First-principles data

According to r2SCAN+rVV10, HfB2 (0001) [P6/mmm]/BaMg2Bi2 (0001) [P-3m1] has a shortest interfacial contact distance of 2.99 Å and an interfacial dipole energy of 1.85 eV. According to r2SCAN+rVV10, Fd-3m LiGa(110) on F-43m TiPtGe(110) has a shortest interfacial contact distance of 2.53 Å and an interfacial dipole energy of -0.217 eV. At the r2SCAN+rVV10 level, Ag (100) [Fm-3m]/BiOCl (001) [P4/nmm] shows a shortest interfacial contact distance of 2.72 Å and an interfacial dipole energy of -0.261 eV. At the r2SCAN+rVV10 level, P6/mmm NbB2(0001) on F-43m InP(111)B shows a shortest interfacial contact distance of 2.49 Å and an interfacial dipole energy of -0.534 eV. According to r2SCAN+rVV10, NiSb2 (010) [Pnnm]/ScAlN2 (100) [Pmc2_1] [wurtzite (11-20)] has a shortest interfacial contact distance of 2.18 Å and an interfacial dipole energy of 2.53 eV. According to r2SCAN+rVV10, ScNi2 (111) [Fd-3m]/Sr3P2O8 (0001) [R-3m] has a shortest interfacial contact distance of 2.19 Å and an interfacial dipole energy of 2.96 eV. At the r2SCAN+rVV10 level, Cd (0001) [P6_3/mmc]/La2Hf2O7 (110) [Fd-3m] shows a shortest interfacial contact distance of 2.35 Å and an interfacial dipole energy of 1.06 eV. At the r2SCAN+rVV10 level, BaZrO3 (100) [Pm-3m]/MgGeP2 (001) [I-42d] shows a shortest interfacial contact distance of 1.73 Å.